2D heterostructure MoS2/In2Se3-tet / r2SCAN+rVV10 / adhesion energy: 14.59 meV Å⁻² / interlayer spacing: 3.446 Å / interfacial dipole step ΔV: 0.038 eV
2D heterostructure TiNBr/Bi2Te2S / r2SCAN+rVV10 (remark: unreliable, as it has next to no gap) / adhesion energy: 11.73 meV Å⁻² / interlayer spacing: 3.621 Å
PtTeSe on WSi2N4 / r2SCAN+rVV10 / adhesion energy: 17.1 meV Å⁻² / interlayer spacing: 3.36 Å / interfacial dipole step ΔV: 0.218 eV
2D heterostructure MoS2/WSTe / r2SCAN+rVV10 / adhesion energy: 18.5 meV Å⁻² / interlayer spacing: 3.62 Å
MoSe2 on SnSb2Te4 / r2SCAN+rVV10 / adhesion energy: 15.81 meV Å⁻² / interlayer spacing: 3.575 Å / interfacial dipole step ΔV: 0.038 eV
2D heterostructure WSeS/SbI3 / r2SCAN+rVV10 / adhesion energy: 12.58 meV Å⁻² / interlayer spacing: 3.591 Å / interfacial dipole step ΔV: 0.055 eV
2D heterostructure CaI2/WS2 / r2SCAN+rVV10 / adhesion energy: 11.5 meV Å⁻² / interlayer spacing: 3.61 Å / interfacial dipole step ΔV: -0.0765 eV
2D heterostructure YOBr/HfS2 / r2SCAN+rVV10 / adhesion energy: 11.8 meV Å⁻² / interlayer spacing: 3.42 Å / interfacial dipole step ΔV: -0.0758 eV
2D heterostructure MoSi2N4/SnS / r2SCAN+rVV10 / adhesion energy: 17.68 meV Å⁻² / interlayer spacing: 3.437 Å / interfacial dipole step ΔV: -0.211 eV
2D heterostructure MoTeS/HfS2 / r2SCAN+rVV10 / adhesion energy: 15.6 meV Å⁻² / interlayer spacing: 3.33 Å / interfacial dipole step ΔV: 0.00631 eV
2D heterostructure PtTeSe/HfSe2 / r2SCAN+rVV10 / adhesion energy: 14.3 meV Å⁻² / interlayer spacing: 3.40 Å / interfacial dipole step ΔV: 0.0254 eV
2D heterostructure PtSeS/HfSeS / r2SCAN+rVV10 / adhesion energy: 14.31 meV Å⁻² / interlayer spacing: 3.287 Å / interfacial dipole step ΔV: 0.037 eV